Calculated properties

crystal  space group  system  theory  substitution energy [eV]
Ga4AlPSb4  R3m  Cd substituting for Ga (site 3 of 4), 1 in 12  N12  0.85